Calculations on monoclinic FeNbBr₆ [C2, No. 5] with PBE+U yield a unit cell volume of 566.9 Å³ and a number of formula units Z of 2.
Calculations on tetragonal TaRu₃Si₂ [P4/mmm, No. 123] with MACE-MPA-0 (machine-learned potential) yield a unit cell volume (6 atoms) of 82.70 Å³ and a volume per atom of 13.78 Å³.
Calculations on tetragonal Ba₄Bi₂Se [I4/mmm, No. 139] with vdW-DF-cx yield a unit cell volume (14 atoms) of 640.1 Å³.
With r²SCAN, we obtain for Sr3AgFe2O8 [Pmm2] a unit cell volume of 176.5 Å³, a number of atoms in the cell of 14 and a volume per atom of 12.61 Å³.
Calculations on trirutile MgBi₂O₆ with MACE-MPA-0 (machine-learned potential) yield a unit cell volume of 240.6 Å³ and a number of formula units Z of 2.
Calculations on h-BN with vdW-DF-cx yield a unit cell volume of 34.58 Å³ and a number of formula units Z of 2.
Calculations on tetragonal Cs₂ClBr [P4/mmm, No. 123] with PBEsol+D3(BJ) yield a unit cell volume of 160.7 Å³, a number of formula units Z of 1 and a volume per atom of 40.18 Å³.
Calculations on tetragonal MoSb₄O₁₂ [I4/mmm, No. 139] with r2SCAN+U yield a unit cell volume of 427.7 Å³, a number of atoms in the cell of 34 and a volume per atom of 12.58 Å³.